Computed values

PET-OMat-S (machine-learned potential) run on Ga6AlSb7 [I-4m2] finished: volume of the conventional unit cell = 841.3 Å³, number of formula units Z = 2, volume per atom = 30.05 Å³